Simulation summary

r2SCAN run on ordered PbZnSe₁.₅Te₀.₅ in C2 finished: formation energy = -0.5 eV per atom
PET-OMat-S (machine-learned potential) run on In₄Ga₃P₅Sb₂ in R3m finished: formation energy = 0.0 eV per atom
r2SCAN+rVV10 run on GdTbAg2Te4 in Cmm2 finished: formation energy = -1.1 eV per atom
r2SCAN run on YIrW₃O₁₂ in R3̄ finished: formation energy = -2.3 eV per atom
r2SCAN run on CsBa₃Ca₄ in P4/mmm finished: formation energy = 0.1 eV per atom
r2SCAN+U run on Ba₂CaNi₃F₁₂ in R3̄m finished: formation energy = -3.2 eV per atom
r2SCAN+U run on CaMnSiO₄ in Pnma finished: formation energy = -3.0 eV per atom
r2SCAN run on SrPtP₂O₇ in Imma finished: formation energy = -2.3 eV per atom
HSE06 run on ScTiHfN in P-3m1 finished: formation energy = -0.9 eV per atom
r2SCAN+U run on Mg₄NiO₅ in P3̄m1 finished: formation energy = -2.7 eV per atom
r2SCAN run on Fe₂OSe₂ in Imm2 finished: formation energy = -0.7 eV per atom
r2SCAN run on Rb₂Na₂Se in R3̄m finished: formation energy = -0.6 eV per atom